zinc gallium oxide spinel (ZnGa2O4) was studied in r2SCAN, where its molar heat capacity at constant volume at 50 K equals 13.3 J/(mol K), its molar heat capacity at constant volume at 100 K equals 46.2 J/(mol K), its molar heat capacity at constant volume at 200 K equals 101.5 J/(mol K), its molar heat capacity at constant volume at 298 K equals 131.6 J/(mol K), its molar heat capacity at constant volume at 600 K equals 161.7 J/(mol K) and its molar heat capacity at constant volume at 1000 K equals 169.4 J/(mol K). Within r²SCAN+U, rhombohedral MgNi4O8 (space group R-3m) is found to have a molar heat capacity at constant volume at 50 K of 14 J/(mol K), a molar heat capacity at constant volume at 100 K of 55 J/(mol K), a molar heat capacity at constant volume at 200 K of 153 J/(mol K), a molar heat capacity at constant volume at 298 K of 221 J/(mol K), a molar heat capacity at constant volume at 600 K of 292 J/(mol K) and a molar heat capacity at constant volume at 1000 K of 312 J/(mol K). Within r²SCAN+rVV10, monoclinic Rb3CeAc2S6 (space group C2/m) is found to have a molar heat capacity at constant volume at 50 K of 116 J/(mol K), a molar heat capacity at constant volume at 100 K of 211 J/(mol K), a molar heat capacity at constant volume at 200 K of 271 J/(mol K), a molar heat capacity at constant volume at 298 K of 286 J/(mol K), a molar heat capacity at constant volume at 600 K of 296 J/(mol K) and a molar heat capacity at constant volume at 1000 K of 298 J/(mol K). GaAlTeO6 (space group P42nm) was studied in r2SCAN, where its molar heat capacity at constant volume at 50 K equals 9.9 J/(mol K), its molar heat capacity at constant volume at 100 K equals 44.1 J/(mol K), its molar heat capacity at constant volume at 200 K equals 110.7 J/(mol K), its molar heat capacity at constant volume at 298 K equals 153.0 J/(mol K), its molar heat capacity at constant volume at 600 K equals 201.6 J/(mol K) and its molar heat capacity at constant volume at 1000 K equals 216.0 J/(mol K). ZrIrSb (space group F-43m) was studied in r2SCAN, where its molar heat capacity at constant volume at 50 K equals 20.7 J/(mol K), its molar heat capacity at constant volume at 100 K equals 49.2 J/(mol K), its molar heat capacity at constant volume at 200 K equals 66.6 J/(mol K), its molar heat capacity at constant volume at 298 K equals 71.1 J/(mol K), its molar heat capacity at constant volume at 600 K equals 73.8 J/(mol K) and its molar heat capacity at constant volume at 1000 K equals 74.4 J/(mol K). Within r²SCAN+U, 6H hexagonal perovskite Ba3Cr2MoO9 is found to have a molar heat capacity at constant volume at 50 K of 51 J/(mol K), a molar heat capacity at constant volume at 100 K of 128 J/(mol K), a molar heat capacity at constant volume at 200 K of 238 J/(mol K), a molar heat capacity at constant volume at 298 K of 296 J/(mol K), a molar heat capacity at constant volume at 600 K of 351 J/(mol K) and a molar heat capacity at constant volume at 1000 K of 364 J/(mol K). YAg2ScO4 (space group P-3m1) was studied in r2SCAN, where its molar heat capacity at constant volume at 50 K equals 44.0 J/(mol K), its molar heat capacity at constant volume at 100 K equals 81.6 J/(mol K), its molar heat capacity at constant volume at 200 K equals 136.8 J/(mol K), its molar heat capacity at constant volume at 298 K equals 164.0 J/(mol K), its molar heat capacity at constant volume at 600 K equals 188.8 J/(mol K) and its molar heat capacity at constant volume at 1000 K equals 196.0 J/(mol K). Within r2SCAN, monoclinic Pb2(C2O4)Cl2 (space group C2/m) is found to have a molar heat capacity at constant volume at 50 K of 69 J/(mol K), a molar heat capacity at constant volume at 100 K of 119 J/(mol K), a molar heat capacity at constant volume at 200 K of 161 J/(mol K), a molar heat capacity at constant volume at 298 K of 182 J/(mol K), a molar heat capacity at constant volume at 600 K of 217 J/(mol K) and a molar heat capacity at constant volume at 1000 K of 234 J/(mol K). Within r2SCAN, rhombohedral Sr4BiO6 (space group R-3c) is found to have a molar heat capacity at constant volume at 50 K of 65 J/(mol K), a molar heat capacity at constant volume at 100 K of 145 J/(mol K), a molar heat capacity at constant volume at 200 K of 220 J/(mol K), a molar heat capacity at constant volume at 298 K of 246 J/(mol K), a molar heat capacity at constant volume at 600 K of 267 J/(mol K) and a molar heat capacity at constant volume at 1000 K of 272 J/(mol K). Within r2SCAN, AgGaSeS (space group Cc) is found to have a molar heat capacity at constant volume at 50 K of 36.8 J/(mol K), a molar heat capacity at constant volume at 100 K of 63.6 J/(mol K), a molar heat capacity at constant volume at 200 K of 86.4 J/(mol K), a molar heat capacity at constant volume at 298 K of 93.2 J/(mol K), a molar heat capacity at constant volume at 600 K of 98.0 J/(mol K) and a molar heat capacity at constant volume at 1000 K of 99.2 J/(mol K). orthorhombic La2OSe2 (space group Pnma) was studied in r²SCAN+rVV10, where its molar heat capacity at constant volume at 50 K equals 42.5 J/(mol K), its molar heat capacity at constant volume at 100 K equals 81.0 J/(mol K), its molar heat capacity at constant volume at 200 K equals 108.0 J/(mol K), its molar heat capacity at constant volume at 298 K equals 116.5 J/(mol K), its molar heat capacity at constant volume at 600 K equals 122.5 J/(mol K) and its molar heat capacity at constant volume at 1000 K equals 124.0 J/(mol K). Within r2SCAN, D023-ZrGa3 is found to have a molar heat capacity at constant volume at 50 K of 30.0 J/(mol K), a molar heat capacity at constant volume at 100 K of 67.2 J/(mol K), a molar heat capacity at constant volume at 200 K of 89.6 J/(mol K), a molar heat capacity at constant volume at 298 K of 94.8 J/(mol K), a molar heat capacity at constant volume at 600 K of 98.4 J/(mol K) and a molar heat capacity at constant volume at 1000 K of 99.2 J/(mol K). Within r2SCAN, orthorhombic Ag2CdSiSe2S2 (space group Fmm2) is found to have a molar heat capacity at constant volume at 50 K of 76.8 J/(mol K), a molar heat capacity at constant volume at 100 K of 126.4 J/(mol K), a molar heat capacity at constant volume at 200 K of 168.8 J/(mol K), a molar heat capacity at constant volume at 298 K of 183.2 J/(mol K), a molar heat capacity at constant volume at 600 K of 195.2 J/(mol K) and a molar heat capacity at constant volume at 1000 K of 197.6 J/(mol K). beta-hafnium nitride iodide (HfNI) was studied in r²SCAN+rVV10, where its molar heat capacity at constant volume at 50 K equals 20.4 J/(mol K), its molar heat capacity at constant volume at 100 K equals 39.0 J/(mol K), its molar heat capacity at constant volume at 200 K equals 54.9 J/(mol K), its molar heat capacity at constant volume at 298 K equals 63.0 J/(mol K), its molar heat capacity at constant volume at 600 K equals 71.1 J/(mol K) and its molar heat capacity at constant volume at 1000 K equals 73.5 J/(mol K). Ni2ZnGe (space group Fm-3m) was studied in r2SCAN, where its molar heat capacity at constant volume at 50 K equals 31.2 J/(mol K), its molar heat capacity at constant volume at 100 K equals 66.4 J/(mol K), its molar heat capacity at constant volume at 200 K equals 89.2 J/(mol K), its molar heat capacity at constant volume at 298 K equals 94.8 J/(mol K), its molar heat capacity at constant volume at 600 K equals 98.4 J/(mol K) and its molar heat capacity at constant volume at 1000 K equals 99.2 J/(mol K). monoclinic CuMg4O5 (space group C2/m) was studied in r2SCAN, where its molar heat capacity at constant volume at 50 K equals 10 J/(mol K), its molar heat capacity at constant volume at 100 K equals 53 J/(mol K), its molar heat capacity at constant volume at 200 K equals 142 J/(mol K), its molar heat capacity at constant volume at 298 K equals 189 J/(mol K), its molar heat capacity at constant volume at 600 K equals 232 J/(mol K) and its molar heat capacity at constant volume at 1000 K equals 243 J/(mol K). Within r²SCAN+rVV10, monoclinic BaTeF (space group C2/m) is found to have a molar heat capacity at constant volume at 50 K of 33.0 J/(mol K), a molar heat capacity at constant volume at 100 K of 55.2 J/(mol K), a molar heat capacity at constant volume at 200 K of 68.4 J/(mol K), a molar heat capacity at constant volume at 298 K of 71.7 J/(mol K), a molar heat capacity at constant volume at 600 K of 74.1 J/(mol K) and a molar heat capacity at constant volume at 1000 K of 74.7 J/(mol K). tetragonal LiHgPO4 (space group P-42_1m) was studied in r²SCAN+rVV10, where its molar heat capacity at constant volume at 50 K equals 28.7 J/(mol K), its molar heat capacity at constant volume at 100 K equals 55.3 J/(mol K), its molar heat capacity at constant volume at 200 K equals 94.5 J/(mol K), its molar heat capacity at constant volume at 298 K equals 119.7 J/(mol K), its molar heat capacity at constant volume at 600 K equals 154.0 J/(mol K) and its molar heat capacity at constant volume at 1000 K equals 165.9 J/(mol K). cubic NH3 (azane) (space group P2_13) was studied in r²SCAN+rVV10, where its molar heat capacity at constant volume at 50 K equals 8.0 J/(mol K), its molar heat capacity at constant volume at 100 K equals 20.0 J/(mol K), its molar heat capacity at constant volume at 200 K equals 34.8 J/(mol K), its molar heat capacity at constant volume at 298 K equals 42.4 J/(mol K), its molar heat capacity at constant volume at 600 K equals 57.6 J/(mol K) and its molar heat capacity at constant volume at 1000 K equals 70.4 J/(mol K). Within r2SCAN, sulvanite Cu3NbS4 (space group P-43m) is found to have a molar heat capacity at constant volume at 50 K of 48.8 J/(mol K), a molar heat capacity at constant volume at 100 K of 106.4 J/(mol K), a molar heat capacity at constant volume at 200 K of 160.8 J/(mol K), a molar heat capacity at constant volume at 298 K of 179.2 J/(mol K), a molar heat capacity at constant volume at 600 K of 194.4 J/(mol K) and a molar heat capacity at constant volume at 1000 K of 197.6 J/(mol K). Within r2SCAN, cubic La3Sc5O12 (space group Ia-3d) is found to have a molar heat capacity at constant volume at 50 K of 56 J/(mol K), a molar heat capacity at constant volume at 100 K of 168 J/(mol K), a molar heat capacity at constant volume at 200 K of 322 J/(mol K), a molar heat capacity at constant volume at 298 K of 398 J/(mol K), a molar heat capacity at constant volume at 600 K of 468 J/(mol K) and a molar heat capacity at constant volume at 1000 K of 488 J/(mol K). Within r2SCAN, β1-K2ThF6 is found to have a molar heat capacity at constant volume at 50 K of 47.7 J/(mol K), a molar heat capacity at constant volume at 100 K of 114.3 J/(mol K), a molar heat capacity at constant volume at 200 K of 180.0 J/(mol K), a molar heat capacity at constant volume at 298 K of 201.6 J/(mol K), a molar heat capacity at constant volume at 600 K of 218.7 J/(mol K) and a molar heat capacity at constant volume at 1000 K of 222.3 J/(mol K). Within r²SCAN+rVV10, tetragonal Ag2MgSnTe4 (space group I-4) is found to have a molar heat capacity at constant volume at 50 K of 100.0 J/(mol K), a molar heat capacity at constant volume at 100 K of 154.4 J/(mol K), a molar heat capacity at constant volume at 200 K of 184.8 J/(mol K), a molar heat capacity at constant volume at 298 K of 192.8 J/(mol K), a molar heat capacity at constant volume at 600 K of 197.6 J/(mol K) and a molar heat capacity at constant volume at 1000 K of 199.2 J/(mol K). rhombohedral AgSbF6 (silver(I) hexafluoroantimonate) (space group R-3) was studied in r2SCAN, where its molar heat capacity at constant volume at 50 K equals 58.4 J/(mol K), its molar heat capacity at constant volume at 100 K equals 99.2 J/(mol K), its molar heat capacity at constant volume at 200 K equals 144.0 J/(mol K), its molar heat capacity at constant volume at 298 K equals 166.4 J/(mol K), its molar heat capacity at constant volume at 600 K equals 189.6 J/(mol K) and its molar heat capacity at constant volume at 1000 K equals 196.0 J/(mol K). Dy2CdTe4 (space group Fd-3m) was studied in r²SCAN+rVV10, where its molar heat capacity at constant volume at 50 K equals 95.9 J/(mol K), its molar heat capacity at constant volume at 100 K equals 145.6 J/(mol K), its molar heat capacity at constant volume at 200 K equals 166.6 J/(mol K), its molar heat capacity at constant volume at 298 K equals 170.8 J/(mol K), its molar heat capacity at constant volume at 600 K equals 173.6 J/(mol K) and its molar heat capacity at constant volume at 1000 K equals 174.3 J/(mol K). rhombohedral ZnNiF6 (space group R-3) was studied in r²SCAN+U, where its molar heat capacity at constant volume at 50 K equals 24.8 J/(mol K), its molar heat capacity at constant volume at 100 K equals 69.6 J/(mol K), its molar heat capacity at constant volume at 200 K equals 129.6 J/(mol K), its molar heat capacity at constant volume at 298 K equals 159.2 J/(mol K), its molar heat capacity at constant volume at 600 K equals 187.2 J/(mol K) and its molar heat capacity at constant volume at 1000 K equals 195.2 J/(mol K). Cr(BF4)F (space group C2/c) was studied in r²SCAN+U, where its molar heat capacity at constant volume at 50 K equals 38.5 J/(mol K), its molar heat capacity at constant volume at 100 K equals 67.2 J/(mol K), its molar heat capacity at constant volume at 200 K equals 103.6 J/(mol K), its molar heat capacity at constant volume at 298 K equals 126.0 J/(mol K), its molar heat capacity at constant volume at 600 K equals 156.1 J/(mol K) and its molar heat capacity at constant volume at 1000 K equals 167.3 J/(mol K). triclinic CsSnSe3 (space group P-1) was studied in r²SCAN+rVV10, where its molar heat capacity at constant volume at 50 K equals 64.0 J/(mol K), its molar heat capacity at constant volume at 100 K equals 96.5 J/(mol K), its molar heat capacity at constant volume at 200 K equals 115.5 J/(mol K), its molar heat capacity at constant volume at 298 K equals 120.5 J/(mol K), its molar heat capacity at constant volume at 600 K equals 123.5 J/(mol K) and its molar heat capacity at constant volume at 1000 K equals 124.5 J/(mol K). tetragonal CuIn4AlSe8 (space group P-42m) was studied in r²SCAN+rVV10, where its molar heat capacity at constant volume at 50 K equals 136 J/(mol K), its molar heat capacity at constant volume at 100 K equals 239 J/(mol K), its molar heat capacity at constant volume at 200 K equals 311 J/(mol K), its molar heat capacity at constant volume at 298 K equals 330 J/(mol K), its molar heat capacity at constant volume at 600 K equals 344 J/(mol K) and its molar heat capacity at constant volume at 1000 K equals 347 J/(mol K). Within r²SCAN+U, rhombohedral La2CoAlO6 (space group R-3) is found to have a molar heat capacity at constant volume at 50 K of 26 J/(mol K), a molar heat capacity at constant volume at 100 K of 74 J/(mol K), a molar heat capacity at constant volume at 200 K of 150 J/(mol K), a molar heat capacity at constant volume at 298 K of 191 J/(mol K), a molar heat capacity at constant volume at 600 K of 232 J/(mol K) and a molar heat capacity at constant volume at 1000 K of 243 J/(mol K). tetragonal ErCu2Ge2 (space group I4/mmm) was studied in r2SCAN, where its molar heat capacity at constant volume at 50 K equals 43.0 J/(mol K), its molar heat capacity at constant volume at 100 K equals 84.5 J/(mol K), its molar heat capacity at constant volume at 200 K equals 111.5 J/(mol K), its molar heat capacity at constant volume at 298 K equals 118.5 J/(mol K), its molar heat capacity at constant volume at 600 K equals 123.0 J/(mol K) and its molar heat capacity at constant volume at 1000 K equals 124.0 J/(mol K). Within r²SCAN+rVV10, monoclinic BaS2 (barium disulfide) (space group C2/c) is found to have a molar heat capacity at constant volume at 50 K of 26.7 J/(mol K), a molar heat capacity at constant volume at 100 K of 49.8 J/(mol K), a molar heat capacity at constant volume at 200 K of 64.8 J/(mol K), a molar heat capacity at constant volume at 298 K of 69.6 J/(mol K), a molar heat capacity at constant volume at 600 K of 73.5 J/(mol K) and a molar heat capacity at constant volume at 1000 K of 74.4 J/(mol K).